Computed values

hexagonal InNiDy (P-62m) was studied in r²SCAN (remark: 4f moments left out), where its net magnetic moment equals 0.00 μB per formula unit.

Within r2SCAN+rVV10, InAlAs2 (R3m) is found to have a net magnetic moment of 0.00 μB/formula unit.

Within rev-vdW-DF2, AlB2-type MnB2 (P6/mmm) is found to have a net magnetisation per formula unit of 0.00 μ_B.

Within r²SCAN, rhombohedral ZrSc3N (R3m) (remark: the magnetic order is undecided) is found to have a total magnetic moment of 0.1 μB per formula unit.

Within r2SCAN+rVV10, Ta2FeCoNi4 (Cmmm) (remark: another spin order may be lower) is found to have a total spin moment of 3.26 μB/formula unit.

Within r²SCAN, orthorhombic CoRb2Se2 (Ibam) is found to have a total magnetic moment per formula unit of 0.00 μB.

Fe2PdNi9 (Cmmm) was studied in TPSS (remark: another spin order may be lower), where its net magnetic moment equals 11.63 μB per formula unit.

alpha-MnSO4 was studied in r²SCAN, where its total spin moment equals 0.00 μB per formula unit.

BN (R-3m) was studied in rev-vdW-DF2, where its magnetic moment equals 0.00 μB per formula unit.

Within r2SCAN+U, trigonal Ta2Mn4O9 (P-3c1) is found to have a total spin moment of 0.00 μB/formula unit.

tetragonal Co8MoNb3 (P-4m2) was studied in GGA-PBE (remark: another spin order may be lower), where its net magnetic moment equals 3.84 μB per formula unit.

Within LDA, wolframite-type MoNiO4 (remark: other calculations of this phase find no net moment) is found to have a total spin moment per formula unit of 1.95 μB.

hexagonal Mn5MgSe6 (P-62m) was studied in r²SCAN (remark: another spin order may be lower), where its net magnetisation per formula unit equals 25.00 μ_B.

Ir2GeSi (Pmn21) was studied in GGA-PBEsol, where its net magnetisation per formula unit equals 0.00 μ_B.

Within r²SCAN, cubic Al2NiFe (Fm-3m) is found to have a total spin moment of 0.00 μB per formula unit.

Within GGA-PBE, hexagonal Cu4ScBa (P6/mmm) is found to have a magnetic moment of 0.00 μB/formula unit.

monoclinic PdSeS (P2_1) was studied in r2SCAN+rVV10, where its total magnetic moment equals 0.00 μB per formula unit.

Within GGA-PBEsol, rhombohedral Fe2BiTiO6 (R3) (remark: not the ground state) is found to have a net magnetic moment of 9.0 μB/formula unit.

Within r2SCANh, cubic RuIn6Si2O8 (Fm-3m) is found to have a magnetic moment of 0.00 μB per formula unit.

SrCaAl2Si2N6 (P1) was studied in HSE, where its total magnetic moment per formula unit equals 0.00 μB.

Within GGA-PBEsol, L12 Pd3Fe (Pm-3m) is found to have a magnetic moment of 4.3 μB/formula unit.

Within LDA, AcNiIrGa2 (P4/nmm) is found to have a total spin moment of 0.00 μB per formula unit.

Within r2SCAN+rVV10, Zr3TiO8 (I-42m) is found to have a total magnetic moment of 0.00 μB/formula unit.

monoclinic RbO6 (C2/c) was studied in r²SCAN, where its total spin moment equals 0.00 μB per formula unit.